We ran DFT (r2SCAN) on Ba2Mg6Zn (C2/m) and found that its distance to the convex hull is 86 meV per atom, its cohesive energy per atom is 1.78 eV/atom, its electronic density of states at the Fermi level N(EF) is 0.63 per eV per atom, its Sommerfeld parameter γ from the bare DOS at EF is 13.41 mJ/(mol K²) and its crystal density is 3.03 g/cc.
When NiCo3Ti6 (No. 11) is calculated with DFT (r2SCAN), the distance to the convex hull is 114 meV per atom, the cohesive energy per atom is 4.91 eV/atom, the electronic density of states at the Fermi level N(EF) is 0.65 per eV per atom, the Sommerfeld parameter γ from the bare DOS at EF is 15.3 mJ/(mol K²) and the crystal density is 6.14 g/cc.
We ran DFT (r2SCAN) on AuCuSc4C2 (No. 187) and found that its distance to the convex hull is 112 meV per atom, its cohesive energy per atom is 5.35 eV/atom, its electronic density of states at the Fermi level N(EF) is 0.53 per eV per atom, its Sommerfeld parameter γ from the bare DOS at EF is 10.08 mJ/(mol K²), its crystal density is 5.92 g/cc and its formation enthalpy with spin-orbit coupling is -0.522 eV/atom.
We ran DFT (r2SCAN) on In3AgY4 (No. 123) and found that its distance to the convex hull is 20 meV per atom, its cohesive energy per atom is 3.86 eV/atom, its electronic density of states at the Fermi level N(EF) is 0.60 per eV per atom, its Sommerfeld parameter γ from the bare DOS at EF is 11.28 mJ/(mol K²) and its crystal density is 6.48 g/cc.
When AuTi3C (No. 11) is calculated with DFT (r2SCAN), the distance to the convex hull is 92 meV per atom, the cohesive energy per atom is 5.65 eV/atom, the electronic density of states at the Fermi level N(EF) is 0.61 per eV per atom, the Sommerfeld parameter γ from the bare DOS at EF is 7.20 mJ/(mol K²), the crystal density is 8.10 g/cc and the formation enthalpy with spin-orbit coupling is -0.645 eV/atom.
When rock salt YSe (No. 225) is calculated with DFT (r2SCAN), the distance to the convex hull is 0.0 meV per atom, the cohesive energy per atom is 5.33 eV/atom, the electronic density of states at the Fermi level N(EF) is 0.50 per eV per atom, the Sommerfeld parameter γ from the bare DOS at EF is 2.34 mJ/(mol K²) and the crystal density is 5.84 g/cc.
We ran DFT (r2SCAN) on SnIn2AgBa (No. 107) and found that its distance to the convex hull is 0.0 meV per atom, its cohesive energy per atom is 3.09 eV/atom, its electronic density of states at the Fermi level N(EF) is 0.23 per eV per atom, its Sommerfeld parameter γ from the bare DOS at EF is 2.70 mJ/(mol K²), its crystal density is 6.92 g/cc and its formation enthalpy with spin-orbit coupling is -0.501 eV/atom.
When Ba2Rh3IrGe4 (P-4m2) is calculated with DFT (r2SCAN), the distance to the convex hull is 0.0 meV per atom, the cohesive energy per atom is 5.10 eV/atom, the electronic density of states at the Fermi level N(EF) is 0.22 per eV per atom, the Sommerfeld parameter γ from the bare DOS at EF is 5.1 mJ/(mol K²), the crystal density is 8.29 g/cc and the formation enthalpy with spin-orbit coupling is -0.789 eV/atom.
We ran DFT (r2SCAN) on Ir2TiCaSi (No. 119) and found that its distance to the convex hull is 69 meV per atom, its cohesive energy per atom is 6.00 eV/atom, its electronic density of states at the Fermi level N(EF) is 0.66 per eV per atom, its Sommerfeld parameter γ from the bare DOS at EF is 7.75 mJ/(mol K²), its crystal density is 9.26 g/cc and its formation enthalpy with spin-orbit coupling is -0.853 eV/atom.
When AuPd8Fe2 (No. 12) is calculated with DFT (r2SCAN), the distance to the convex hull is 7 meV per atom, the cohesive energy per atom is 4.28 eV/atom, the electronic density of states at the Fermi level N(EF) is 0.62 per eV per atom, the Sommerfeld parameter γ from the bare DOS at EF is 16.1 mJ/(mol K²), the crystal density is 11.82 g/cc and the formation enthalpy with spin-orbit coupling is -0.142 eV/atom.
We ran DFT (r2SCAN) on SnCaBa (No. 189) and found that its distance to the convex hull is 46 meV per atom, its cohesive energy per atom is 3.24 eV/atom, its electronic density of states at the Fermi level N(EF) is 0.013 per eV per atom, its Sommerfeld parameter γ from the bare DOS at EF is 0.09 mJ/(mol K²), its crystal density is 4.28 g/cc and its formation enthalpy with spin-orbit coupling is -0.782 eV/atom.
When Hf3RhIr2 (P4/mmm) is calculated with DFT (r2SCAN), the distance to the convex hull is 105 meV per atom, the cohesive energy per atom is 7.39 eV/atom, the electronic density of states at the Fermi level N(EF) is 0.64 per eV per atom, the Sommerfeld parameter γ from the bare DOS at EF is 9.12 mJ/(mol K²), the crystal density is 16.34 g/cc and the formation enthalpy with spin-orbit coupling is -0.933 eV/atom.
We ran DFT (r2SCAN) on Ni2Mg3Ge3 (No. 63) and found that its distance to the convex hull is 26 meV per atom, its cohesive energy per atom is 3.57 eV/atom, its electronic density of states at the Fermi level N(EF) is 0.34 per eV per atom, its Sommerfeld parameter γ from the bare DOS at EF is 6.32 mJ/(mol K²) and its crystal density is 5.26 g/cc.
We ran r2SCAN+U+rVV10 on Na3MoBr8 (C222) and found that its distance to the convex hull is 128 meV per atom, its electronic density of states at the Fermi level N(EF) is 0.18 per eV per atom, its Sommerfeld parameter γ from the bare DOS at EF is 5.0 mJ/(mol K²) and its crystal density is 3.73 g/cc.
We ran DFT (r2SCAN) on ordered PdSn0.5Si0.5 (No. 26) and found that its distance to the convex hull is 84 meV per atom, its cohesive energy per atom is 4.46 eV/atom, its electronic density of states at the Fermi level N(EF) is 0.26 per eV per atom, its Sommerfeld parameter γ from the bare DOS at EF is 1.24 mJ/(mol K²), its crystal density is 8.62 g/cc and its formation enthalpy with spin-orbit coupling is -0.424 eV/atom.
We ran DFT (r2SCAN) on InNi2Ho2 (No. 127) and found that its distance to the convex hull is 29 meV per atom, its electronic density of states at the Fermi level N(EF) is 0.57 per eV per atom, its Sommerfeld parameter γ from the bare DOS at EF is 6.75 mJ/(mol K²) and its crystal density is 9.68 g/cc.